DFT results

monoclinic P2 S6 Sn2 (No. 7)
functional: r2SCAN
effective e33 along the optimum direction: 1.35 C m⁻²
maximum longitudinal piezoelectric coefficient d33*: 80.8 pC/N
max. shear d coefficient: 94.5 pC/N
magnitude of the hydrostatic piezoelectric strain constant: 81.9 pC/N
maximum longitudinal piezoelectric voltage coefficient g33*: 403 mV m/N
maximum thickness-mode electromechanical coupling coefficient k_t²: 37.6 %

tetragonal Cd1 Cl1 K4 O15 V5 (No. 75)
functional: r2SCAN
effective e33 along the optimum direction: 0.54 C m⁻²
maximum longitudinal piezoelectric coefficient d33*: 15.4 pC/N
magnitude of the hydrostatic piezoelectric strain constant: 13.7 pC/N
maximum longitudinal piezoelectric voltage coefficient g33*: 217 mV m/N
maximum thickness-mode electromechanical coupling coefficient k_t²: 11.0 %
maximum TSM electromechanical coupling k²: 3.8 %

monoclinic In1 Nb3 O9 (No. 4)
functional: r2SCAN
effective e33 along the optimum direction: 4.41 C m⁻²
magnitude of the hydrostatic piezoelectric strain constant: 24.0 pC/N
maximum longitudinal piezoelectric voltage coefficient g33*: 67.6 mV m/N
maximum thickness-mode electromechanical coupling coefficient k_t²: 19.5 %
maximum TSM electromechanical coupling k²: 8.3 %
highest e31,f under substrate clamping: 1.34 C m⁻²

monoclinic Ca11 Mn2 N10 (No. 8)
functional: r2SCAN and HSE06
effective e33 along the optimum direction: 1.47 C m⁻²
maximum longitudinal piezoelectric coefficient d33*: 35.0 pC/N
max. shear d coefficient: 83.5 pC/N
magnitude of the hydrostatic piezoelectric strain constant: 8.7 pC/N
maximum longitudinal piezoelectric voltage coefficient g33*: 127 mV m/N
maximum thickness-mode electromechanical coupling coefficient k_t²: 10.9 %

tetragonal Ca1 Cr2 O8 Sr1 (No. 119)
functional: r2SCAN
effective e33 along the optimum direction: 0.10 C m⁻²
maximum longitudinal piezoelectric coefficient d33*: 1.6 pC/N
max. shear d coefficient: 3.9 pC/N
magnitude of the hydrostatic piezoelectric strain constant: 0.0 pC/N
maximum longitudinal piezoelectric voltage coefficient g33*: 22.6 mV m/N
maximum thickness-mode electromechanical coupling coefficient k_t²: 0.1 %